DFT results

* Ca10N4Se3S (P1): r2SCAN+D4 unit cell volume (18 atoms) 384.0 Å³
* L12 PdCu3 (Pm-3m, #221): HSE volume of the unit cell (4 atoms) 51.20 Å³
* La2Pd5PtGa (Cm, #8): MACE-MPA-0 (machine-learned potential) unit cell volume (Z = 2) 351.6 Å³, volume per atom 19.54 Å³
* MgB2O4 (I4/m): SevenNet-l3i5 (machine-learned potential) cell volume 140.5 Å³, number of formula units Z 2, volume per atom 10.03 Å³
* RbK3Ag4Se4 (I4mm, #107): PET-MAD-S 1.6 (machine-learned potential) volume of the conventional unit cell 642.6 Å³, number of formula units Z 2
* Sr3Ca3Ga4P8 (C2, #5): GGA-PBEsol cell volume 829.3 Å³, number of formula units Z 2
* K2LiAlF6 (P-3m1): r²SCAN unit cell volume (30 atoms) 366.0 Å³
* copper germanide (Pm-3m, #221): rev-vdW-DF2 cell volume (Z = 1) 52.07 Å³
* Co2Ni2SiGe (P-6m2): PET-OMat-S (machine-learned potential) volume of the conventional unit cell (6 atoms) 67.57 Å³
* Cs2BeTe2 (Ibam, #72): r2SCAN+rVV10 unit-cell volume 782.4 Å³, number of atoms in the cell 20
* NbSn2 (P6422, #181): PET-MAD-S 1.6 (machine-learned potential) unit cell volume 185.9 Å³, number of atoms in the cell 9
* RaGa2Sb2O7 (R32, #155): r²SCAN unit cell volume (hexagonal axes) 672.1 Å³, number of formula units Z 3
* Y3AlO (Pm-3m, #221): LDA unit cell volume 98.64 Å³, number of atoms in the cell 5
* MnSc2HfSe6 (Fdd2, #43): r2SCAN+rVV10 volume of the conventional unit cell 1890 Å³, number of atoms in the cell 80
* GdZnTl (P63/mmc, #194): MACE-MPA-0 (machine-learned potential) unit cell volume (Z = 2) 140.9 Å³
* C5H8Cl8Ta2O5 (P21/c, #14): PET-OMat-S+D3(BJ) (machine-learned potential) unit cell volume (Z = 4) 1791 Å³
* Mg2RhP (Fm-3m): r²SCAN conventional cell volume (16 atoms) 246.6 Å³
* Ti8Ni3Pd (P4/mmm, #123): r²SCAN unit cell volume (Z = 1) 177.8 Å³
* ZnCo2MnO4 (Pmn21, #31): r2SCAN+U+rVV10 unit-cell volume 194.1 Å³, number of formula units Z 2
* phenacite-type germanium nitride: GGA-PBEsol unit cell volume 173.3 Å³, number of atoms in the cell 14
* SrCaSTe (R3m, #160): MACE-MPA-0 (machine-learned potential) unit cell volume (hexagonal axes) 361.8 Å³, number of atoms in the cell 12
* La2CuPd5Al (Cm, #8): PET-OMat-S (machine-learned potential) conventional cell volume (18 atoms) 343.6 Å³
* TiMoRu (P4/nmm): HSE12s unit cell volume 88.25 Å³, number of atoms in the cell 6, volume per atom 14.71 Å³
* Sr4SbBiO (I4mm): r²SCAN unit cell volume (14 atoms) 439.2 Å³